{"formula": "Ga5Ba3", "sg": "Cmcm, No. 63", "xc": "r2SCAN", "reflectivity for light of wavelength 450 nm [%]": 51, "reflectivity for light of wavelength 550 nm [%]": 46, "reflectivity for light of wavelength 633 nm [%]": 48, "reflectivity for light of wavelength 650 nm [%]": 48}
{"formula": "AgBiZnO4", "sg": "Imma", "xc": "r2SCAN", "reflectivity for light of wavelength 450 nm [%]": 11, "reflectivity for light of wavelength 550 nm [%]": 19, "reflectivity for light of wavelength 633 nm [%]": 18, "reflectivity for light of wavelength 650 nm [%]": 19}
{"formula": "Hf2V3Si4", "sg": "P21/c", "xc": "r2SCAN", "reflectivity for light of wavelength 450 nm [%]": 45, "reflectivity for light of wavelength 550 nm [%]": 48, "reflectivity for light of wavelength 633 nm [%]": 50, "reflectivity for light of wavelength 650 nm [%]": 51}
{"formula": "La2MnZnC", "sg": "P4/mmm", "xc": "r2SCAN", "reflectivity for light of wavelength 450 nm [%]": 48, "reflectivity for light of wavelength 550 nm [%]": 51, "reflectivity for light of wavelength 633 nm [%]": 55, "reflectivity for light of wavelength 650 nm [%]": 55}
{"formula": "Nb4MoRh", "sg": "P2/m", "xc": "r2SCAN", "reflectivity for light of wavelength 450 nm [%]": 58, "reflectivity for light of wavelength 550 nm [%]": 65, "reflectivity for light of wavelength 633 nm [%]": 69, "reflectivity for light of wavelength 650 nm [%]": 70}
{"formula": "Pt2Sc", "sg": "I4_1/amd, No. 141", "xc": "r2SCAN", "reflectivity for light of wavelength 450 nm [%]": 53, "reflectivity for light of wavelength 550 nm [%]": 53, "reflectivity for light of wavelength 633 nm [%]": 52, "reflectivity for light of wavelength 650 nm [%]": 52}
{"formula": "Zn3NiSr2", "sg": "Pmm2, No. 25", "xc": "r2SCAN", "reflectivity for light of wavelength 450 nm [%]": 58, "reflectivity for light of wavelength 550 nm [%]": 66, "reflectivity for light of wavelength 633 nm [%]": 65, "reflectivity for light of wavelength 650 nm [%]": 65}
{"formula": "Pd2IrMg6", "sg": "P-3m1, No. 164", "xc": "r2SCAN", "reflectivity for light of wavelength 450 nm [%]": 59, "reflectivity for light of wavelength 550 nm [%]": 65, "reflectivity for light of wavelength 633 nm [%]": 65, "reflectivity for light of wavelength 650 nm [%]": 65}
{"formula": "PtMo5Ta6", "sg": "Immm, No. 71", "xc": "r2SCAN", "reflectivity for light of wavelength 450 nm [%]": 54, "reflectivity for light of wavelength 550 nm [%]": 60, "reflectivity for light of wavelength 633 nm [%]": 62, "reflectivity for light of wavelength 650 nm [%]": 62}
{"formula": "D024 HfPt3", "sg": "P63/mmc", "xc": "r2SCAN", "reflectivity for light of wavelength 450 nm [%]": 54, "reflectivity for light of wavelength 550 nm [%]": 53, "reflectivity for light of wavelength 633 nm [%]": 56, "reflectivity for light of wavelength 650 nm [%]": 55}
{"formula": "Rh12TaSc3", "sg": "P4/mmm, No. 123", "xc": "r2SCAN", "reflectivity for light of wavelength 450 nm [%]": 52, "reflectivity for light of wavelength 550 nm [%]": 63, "reflectivity for light of wavelength 633 nm [%]": 69, "reflectivity for light of wavelength 650 nm [%]": 71}
{"formula": "Al2ZnCu9", "sg": "P4/mmm, No. 123", "xc": "r2SCAN", "reflectivity for light of wavelength 450 nm [%]": 48, "reflectivity for light of wavelength 550 nm [%]": 56, "reflectivity for light of wavelength 633 nm [%]": 89, "reflectivity for light of wavelength 650 nm [%]": 91}
{"formula": "Mg14NiZn", "sg": "Amm2", "xc": "r2SCAN", "reflectivity for light of wavelength 450 nm [%]": 87, "reflectivity for light of wavelength 550 nm [%]": 86, "reflectivity for light of wavelength 633 nm [%]": 85, "reflectivity for light of wavelength 650 nm [%]": 85}
{"formula": "Al2Ca3Ge4", "sg": "C2/m, No. 12", "xc": "r2SCAN", "reflectivity for light of wavelength 450 nm [%]": 52, "reflectivity for light of wavelength 550 nm [%]": 52, "reflectivity for light of wavelength 633 nm [%]": 53, "reflectivity for light of wavelength 650 nm [%]": 53}
{"formula": "GaCa2", "sg": "Pnma, No. 62", "xc": "r2SCAN", "reflectivity for light of wavelength 450 nm [%]": 60, "reflectivity for light of wavelength 550 nm [%]": 57, "reflectivity for light of wavelength 633 nm [%]": 54, "reflectivity for light of wavelength 650 nm [%]": 55}
{"formula": "Al2Pt3La", "sg": "P6/mmm, No. 191", "xc": "r2SCAN", "reflectivity for light of wavelength 450 nm [%]": 53, "reflectivity for light of wavelength 550 nm [%]": 53, "reflectivity for light of wavelength 633 nm [%]": 57, "reflectivity for light of wavelength 650 nm [%]": 58}